First-principles data

We ran hybrid DFT (HSE06) on CoFe3In3SnO12 (space group P63mc) (remark: the magnetic order is undecided) and found that its maximum on-site magnetic moment is 3.85 μ_B and its magnetization is 0.00 T.
When ScNi2Al2Si (space group P6/mmm) is calculated with DFT (r2SCAN) (remark: the magnetic order is undecided), the maximum on-site magnetic moment is 0.09 μ_B, the magnetization is 0.02 T and the Fermi-level spin polarization magnitude is 2 %.
We ran DFT (r2SCAN) on Tb2Cr2C3 (space group C2/m) (remark: 4f moments left out) and found that its maximum on-site magnetic moment is 0.77 μ_B, its magnetization is 0.00 T, its Fermi-level spin polarization magnitude is 0.00 % and its energy advantage of parallel spin alignment over the best alternative arrangement is -9 meV per magnetic atom.
We ran DFT (r2SCAN) on MnSi (space group Pnma) and found that its maximum on-site magnetic moment is 2.61 μ_B, its magnetization is 0.00 T and its Fermi-level spin polarization magnitude is 0.00 %. Measurements on MnSi (B20, P213) find a saturation magnetisation of 0.205 T (bulk). Measurements on MnSi (cubic B20, P213) find an ordered moment of 0.4 μB (for Mn, helimagnetic ordered state).
We ran DFT (r2SCAN) on Mo4CrMnFe2Pt8 (space group P4/mmm) (remark: the magnetic order is undecided) and found that its maximum on-site magnetic moment is 3.94 μ_B, its magnetization is 0.33 T, its Fermi-level spin polarization magnitude is 9 % and its energy advantage of parallel spin alignment over the best alternative arrangement is -183 meV per magnetic atom.
When Ba5C2F2 (space group Cm) is calculated with DFT (r2SCAN), the maximum on-site magnetic moment is 0.07 μ_B, the magnetization is 0.04 T and the Fermi-level spin polarization magnitude is 8 %.
When FeZrO4 (space group P21/c) is calculated with r²SCAN+U, the maximum on-site magnetic moment is 3.27 μ_B, the magnetization is 0.00 T and the energy advantage of parallel spin alignment over the best alternative arrangement is -89 meV per magnetic atom.
When Ni3Pd5Ag (space group I4mm) is calculated with DFT (PBEsol) (remark: the magnetic order is undecided), the maximum on-site magnetic moment is 0.86 μ_B, the magnetization is 0.36 T, the Fermi-level spin polarization magnitude is 73 % and the energy advantage of parallel spin alignment over the best alternative arrangement is 0.0 meV per magnetic atom.